First-principles data

CaAl$_2$SiO$_4$(OH)$_4$ (I4$_1$/a, No. 88)
functional: r²SCAN
50 K vibrational entropy: 5 J/(mol K)
100 K vibrational entropy: 29 J/(mol K)
200 K vibrational entropy: 104 J/(mol K)
298 K vibrational entropy: 182 J/(mol K)
600 K vibrational entropy: 378 J/(mol K)
1000 K vibrational entropy: 550 J/(mol K)

CaRhO$_3$ (Cmcm, No. 63)
functional: r²SCAN
50 K vibrational entropy: 3.0 J/(mol K)
100 K vibrational entropy: 16.0 J/(mol K)
200 K vibrational entropy: 53.0 J/(mol K)
298 K vibrational entropy: 87.0 J/(mol K)
600 K vibrational entropy: 163.0 J/(mol K)
1000 K vibrational entropy: 223.5 J/(mol K)

AgScP$_2$S$_6$ (P$\bar{3}$1c, No. 163)
functional: r²SCAN+rVV10
50 K vibrational entropy: 42 J/(mol K)
100 K vibrational entropy: 102 J/(mol K)
200 K vibrational entropy: 207 J/(mol K)
298 K vibrational entropy: 287 J/(mol K)
600 K vibrational entropy: 447 J/(mol K)
1000 K vibrational entropy: 571 J/(mol K)

Cs2Ag2HfS4 (C222)
functional: r²SCAN+rVV10
50 K vibrational entropy: 78.3 J/(mol K)
100 K vibrational entropy: 167.4 J/(mol K)
200 K vibrational entropy: 291.6 J/(mol K)
298 K vibrational entropy: 373.5 J/(mol K)
600 K vibrational entropy: 524.7 J/(mol K)
1000 K vibrational entropy: 639.0 J/(mol K)

Ca$_2$HfS$_4$ (Cmmm, No. 65)
functional: r²SCAN
50 K vibrational entropy: 16.8 J/(mol K)
100 K vibrational entropy: 58.8 J/(mol K)
200 K vibrational entropy: 141.4 J/(mol K)
298 K vibrational entropy: 202.3 J/(mol K)
600 K vibrational entropy: 318.5 J/(mol K)
1000 K vibrational entropy: 406.0 J/(mol K)

Mg$_{30}$ZnFeO$_{32}$ (P4/mmm, No. 123)
functional: r²SCAN+U
50 K vibrational entropy: 13 J/(mol K)
100 K vibrational entropy: 96 J/(mol K)
200 K vibrational entropy: 480 J/(mol K)
298 K vibrational entropy: 890 J/(mol K)
600 K vibrational entropy: 1837 J/(mol K)
1000 K vibrational entropy: 2611 J/(mol K)

AgV2O6 (P-1)
functional: r²SCAN
50 K vibrational entropy: 10.8 J/(mol K)
100 K vibrational entropy: 40.5 J/(mol K)
200 K vibrational entropy: 109.8 J/(mol K)
298 K vibrational entropy: 170.1 J/(mol K)
600 K vibrational entropy: 301.5 J/(mol K)
1000 K vibrational entropy: 410.4 J/(mol K)

ordered Mg$_{0.5}$Cd$_{0.5}$O (Cm, No. 8)
functional: r²SCAN
50 K vibrational entropy: 4.6 J/(mol K)
100 K vibrational entropy: 13.0 J/(mol K)
200 K vibrational entropy: 29.4 J/(mol K)
298 K vibrational entropy: 43.6 J/(mol K)
600 K vibrational entropy: 74.2 J/(mol K)
1000 K vibrational entropy: 98.6 J/(mol K)

Sr$_2$GaAlSe$_5$ (Cmc2$_1$, No. 36)
functional: r²SCAN+rVV10
50 K vibrational entropy: 45.0 J/(mol K)
100 K vibrational entropy: 127.8 J/(mol K)
200 K vibrational entropy: 253.8 J/(mol K)
298 K vibrational entropy: 336.6 J/(mol K)
600 K vibrational entropy: 489.6 J/(mol K)
1000 K vibrational entropy: 603.0 J/(mol K)

KW$_3$Cl$_9$ (P$\bar{3}$1m, No. 162)
functional: r²SCAN+U
50 K vibrational entropy: 74 J/(mol K)
100 K vibrational entropy: 179 J/(mol K)
200 K vibrational entropy: 346 J/(mol K)
298 K vibrational entropy: 462 J/(mol K)
600 K vibrational entropy: 680 J/(mol K)
1000 K vibrational entropy: 844 J/(mol K)

YScCr$_2$O$_8$ (F222, No. 22)
functional: r²SCAN+U
50 K vibrational entropy: 12 J/(mol K)
100 K vibrational entropy: 56 J/(mol K)
200 K vibrational entropy: 155 J/(mol K)
298 K vibrational entropy: 236 J/(mol K)
600 K vibrational entropy: 413 J/(mol K)
1000 K vibrational entropy: 557 J/(mol K)

C$_4$H$_8$Li$_2$O$_8$ (P$\bar{1}$, No. 2)
functional: r²SCAN+rVV10
50 K vibrational entropy: 18 J/(mol K)
100 K vibrational entropy: 62 J/(mol K)
200 K vibrational entropy: 154 J/(mol K)
298 K vibrational entropy: 240 J/(mol K)
600 K vibrational entropy: 455 J/(mol K)
1000 K vibrational entropy: 664 J/(mol K)